## SrBaTe2O8 in P-3m1
SevenNet-0 (machine-learned potential) results
shear modulus (Hill average): 10.56 GPa
Young's modulus (Hill average): 29.08 GPa
elastic constant C11: 55.15 GPa
elastic constant C12: 36.09 GPa
elastic constant C13: 27.01 GPa
elastic constant C33: 62.54 GPa

## Zn3Ni4Fe in P4/mmm
r2SCAN results
shear modulus: 61 GPa
Young's modulus: 163 GPa

## HfSrS3 in C2/m
r2SCAN results
bulk modulus: 47 GPa

## FeMo3V4 in P4/mmm
r2SCAN results
field gradient Vzz (Fe): -2.99 ×10²¹ V/m²
field gradient's asymmetry (Fe): 0.00

## BiIrMg in F-43m
r2SCAN results
reflectance (450 nm): 45 %
reflectance (550 nm): 52 %
reflectance (633 nm): 54 %
reflectance (650 nm): 55 %

## In2Ga3As4P in Cm
PBEsol results
remark: doubtful: the gap is so narrow that the bands may be crossed or inverted
theoretical band gap: 0.11 eV

## IrCo (20-21) surface in P-6m2
r2SCAN results
surface energy: 2.55 J/m2

## Bi(0001)/X1 oxyorthosilicate-structured La2SiO5(100)
r²SCAN+rVV10 results
spacing: 2.82 Å

## Mn3TlCs4Br12 in Im-3m
r²SCAN+U+rVV10 results
volume: 32.8 Å³/atom

## GaRhNb in P6_3/mmc
r2SCAN results
resistivity times mean free path along worst axis: 15.2 ×10⁻¹⁶ Ω m²

## P6_3/mmc Ti3AlC2(0001)/Fm-3m PbSe(100) junction
r²SCAN+rVV10 results
shortest distance across: 2.47 Å
interface dipole: 0.29 eV

## Bi10Mo3O24 in C2, interstitial Bi, in the growth that favours it most
r²SCAN with HSE06 band edges results
remark: further charges may be stable
formation energy with Fermi level at valence band top (charge -1): 6.20 eV
formation energy with Fermi level at valence band top (charge -2): 9.35 eV
formation energy with Fermi level at valence band top (charge -3): 12.38 eV

## Mo5W in Cmmm
PBEsol results
volume: 15.4 Å³/atom

## La2CaSe4 in Fd-3m
r²SCAN+rVV10 shifted to the HSE06 gap results
onset of direct absorption at 10 per μm: 3.37 eV
direct absorption at 589 nm: 0.00 per μm
efficiency of an ideal solar cell 0.5 μm thick by direct absorption: 2.9 %

## Mo2W2V in C2/m
r2SCAN results
plasma frequency: 6.84 eV
rms Fermi velocity: 7.99 ×10⁵ m/s
resistivity times mean free path: 8.79 ×10⁻¹⁶ Ω m²
lowest plasma frequency: 6.47 eV
highest plasma frequency: 7.33 eV
resistivity times mean free path along best axis: 7.79 ×10⁻¹⁶ Ω m²

## C4H12Cl4FeP in P6_3mc
r²SCAN+rVV10 results
field gradient Vzz (Fe): 0.39 ×10²¹ V/m²
field gradient's asymmetry (Fe): 0.03
field gradient Vzz (P): 0.046 ×10²¹ V/m²
field gradient's asymmetry (P): 0.00